{"formula": "PdPtTe2", "sg": "C2/m", "xc": "optB88-vdW", "unit cell volume (Z = 2) [Å³]": 184.9}
{"formula": "Li2MgSiTe4", "sg": "I-42m", "xc": "r2SCAN+rVV10", "unit cell volume (Z = 2) [Å³]": 478.4}
{"formula": "Cs3ZnICl4", "sg": "I4/mcm", "xc": "r2SCAN+rVV10", "unit cell volume (36 atoms) [Å³]": 1320}
{"formula": "Pd5SnSi", "sg": "P4/mmm", "xc": "DFT (LDA)", "unit cell volume [Å³]": 105.4, "number of formula units Z": 1}